Simulation summary

Compound; Symmetry; Theory; Result
orthorhombic Ta3W; Immm; DFT-r2SCAN; ρλ along the worst axis 9.90 ×10⁻¹⁶ Ω m²
TaRu2; Pnma; DFT-r2SCAN; ρλ along the worst axis 28.9 ×10⁻¹⁶ Ω m²
rhombohedral Hf2Co3Ru; R-3m; DFT-r2SCAN; "ρλ along the worst axis 12.8 ×10⁻¹⁶ Ω m²; spin polarization of the current 31 %"
hexagonal Hf2TaInC2; P6_3/mmc; DFT-r2SCAN; ρλ along the worst axis 35.4 ×10⁻¹⁶ Ω m²
YFe; P63/mmc; r2SCAN+rVV10; ρλ along the worst axis 91.0 ×10⁻¹⁶ Ω m²
Y2PSe; R-3m; DFT-r2SCAN; ρλ along the worst axis 25.0 ×10⁻¹⁶ Ω m²
Mg2AuIn2; I4/mmm; DFT-r2SCAN; ρλ along the worst axis 10.7 ×10⁻¹⁶ Ω m²
tetragonal Nb2NiCu; P4/mmm; DFT-r2SCAN; ρλ along the worst axis 11.0 ×10⁻¹⁶ Ω m²
tetragonal Y2ScIn3; P4/mmm; DFT-r2SCAN; ρλ along the worst axis 33.5 ×10⁻¹⁶ Ω m²
tetragonal Ir4Ga8B; I4_1/acd; DFT-r2SCAN; ρλ along the worst axis 75.3 ×10⁻¹⁶ Ω m²
tetragonal Ni6IrPd; P4/mmm; DFT-r2SCAN; "ρλ along the worst axis 9.05 ×10⁻¹⁶ Ω m²; spin polarization of the current 43 %"
orthorhombic ZnIn14Ga; Cmmm; DFT-r2SCAN; ρλ along the worst axis 9.91 ×10⁻¹⁶ Ω m²
rhombohedral TbNi12B6; R-3m; DFT-r2SCAN; ρλ along the worst axis 14.7 ×10⁻¹⁶ Ω m²
rhombohedral Zr3MnCo7Ir; R3m; DFT-r2SCAN; "ρλ along the worst axis 20.1 ×10⁻¹⁶ Ω m²; spin polarization of the current 4 %"
WMo; Cmmm; DFT-r2SCAN; ρλ along the worst axis 7.67 ×10⁻¹⁶ Ω m²
trigonal Mg6Rh2Au; P-3m1; DFT-r2SCAN; ρλ along the worst axis 13.0 ×10⁻¹⁶ Ω m²
Hf2NbRh5; Pbam; DFT-r2SCAN; ρλ along the worst axis 26.5 ×10⁻¹⁶ Ω m²
V2MnNiIr2Al2; P-4m2; DFT-r2SCAN; "ρλ along the worst axis 14.5 ×10⁻¹⁶ Ω m²; spin polarization of the current -7 %"
monoclinic Ca2Mg3Ir2Ga; Cm; DFT-r2SCAN; ρλ along the worst axis 29.0 ×10⁻¹⁶ Ω m²
Pd4Pt5Ga4; I4/m; DFT-r2SCAN; ρλ along the worst axis 19.8 ×10⁻¹⁶ Ω m²
orthorhombic LaMo2B6; Immm; DFT-r2SCAN; ρλ along the worst axis 16.9 ×10⁻¹⁶ Ω m²
Ba2CuTaS6; P-3m1; DFT-r2SCAN; ρλ along the worst axis 141 ×10⁻¹⁶ Ω m²
hexagonal EuCuSb; P6_3/mmc; DFT-r2SCAN; "ρλ along the worst axis 208 ×10⁻¹⁶ Ω m²; spin polarization of the current 87 %"
Sr3MgGa3; Cmcm; DFT-r2SCAN; "ρλ along the worst axis 57.5 ×10⁻¹⁶ Ω m²; spin polarization of the current -25 %"